At the PET-MAD-S 1.6 (machine-learned potential) level, MgAl₂B₂O₇ (R32, no. 155) shows a conventional cell volume (hexagonal axes) of 424.1 Å³ and a number of formula units Z of 3. At the GFN1-xTB (tight binding) level, rock-salt PbSe shows a conventional cell volume (8 atoms) of 207.8 Å³ and a volume per atom of 25.98 Å³. According to LAK, Rh₃Ga (Fm3̄m, no. 225) has a conventional cell volume (Z = 4) of 240.0 Å³ and a volume per atom of 15.00 Å³. At the DFT (r2SCAN) level, Ag₂GeTe₂Se (Imm2, no. 44) shows a conventional cell volume of 352.1 Å³ and a number of formula units Z of 2. According to r2SCAN+rVV10, Ca(OH)I (C2/m) has a conventional cell volume of 329.1 Å³, a number of formula units Z of 4 and a volume per atom of 20.57 Å³. At the r2SCAN+rVV10 level, Ni₆Cu₃Sn₂Sb (P3̄m1, no. 164) shows a conventional cell volume (Z = 1) of 153.8 Å³. At the DFT (PBEsol) level, RbKBaSrBr₆ (R3, no. 146) shows a conventional cell volume (hexagonal axes) of 1211 Å³ and a number of formula units Z of 3. At the DFT-LDA level, CsBi₂ (Fd3̄m, no. 227) shows a conventional cell volume of 866.7 Å³ and a number of atoms in the cell of 24. According to DFT (r2SCAN), LaOI (P4/nmm, no. 129) has a conventional cell volume of 165.7 Å³, a number of formula units Z of 2 and a volume per atom of 27.61 Å³. According to r2SCAN+rVV10, Cs₂InRhTe₂Se₂ (P2/m, no. 10) has a conventional cell volume (Z = 2) of 511.7 Å³ and a volume per atom of 31.98 Å³. At the DFT (PBE) level, ScNbO₄ (I4̄m2, no. 119) shows a conventional cell volume of 163.7 Å³ and a number of formula units Z of 2. According to DFT (r2SCAN), Ta₂CN (Cmc2₁, no. 36) has a conventional cell volume (Z = 4) of 177.6 Å³. According to SevenNet-l3i5 (machine-learned potential), SrCaNb₂O₆ (P4mm, no. 99) has a conventional cell volume of 135.9 Å³ and a number of formula units Z of 1. According to r2SCAN+rVV10, SrPbTe2 (P4/mmm) has a conventional cell volume of 142.6 Å³ and a number of formula units Z of 1. According to DFT (PBEsol), TiWO5 (Pmn21) has a conventional cell volume (Z = 2) of 183.4 Å³. According to SevenNet-0 (machine-learned potential), Co2Al3 (P-3m1) has a conventional cell volume of 67.63 Å³ and a number of formula units Z of 1. At the MACE-MPA-0 (machine-learned potential) level, ThGaSi (I-4m2) shows a conventional cell volume of 255.9 Å³ and a number of atoms in the cell of 12. At the DFT (PBE) level, Rb₂NaMnF₆ (I4/mmm, no. 139) shows a conventional cell volume of 321.0 Å³ and a number of formula units Z of 2. According to DFT (r2SCAN), CoCuO4 (I41md) has a conventional cell volume of 215.6 Å³ and a number of formula units Z of 4. At the DFT (r2SCAN) level, SrPbTi₂O₆ (Fm3̄m, no. 225) shows a conventional cell volume (Z = 4) of 482.4 Å³. At the r2SCAN+U level, MnCr₃(PO₄)₄ (Pm, no. 6) shows a conventional cell volume (24 atoms) of 260.6 Å³ and a volume per atom of 10.86 Å³. According to MACE-MPA-0 (machine-learned potential), K2ClBr (R-3m) has a conventional cell volume (hexagonal axes) of 420.9 Å³ and a number of formula units Z of 3. At the DFT (r2SCAN) level, KNaYScS₄ (P2/m, no. 10) shows a conventional cell volume (Z = 1) of 186.6 Å³. According to PET-OMat-S (machine-learned potential), FeB₂ (P6/mmm, no. 191) has a conventional cell volume of 21.85 Å³, a number of formula units Z of 1 and a volume per atom of 7.283 Å³.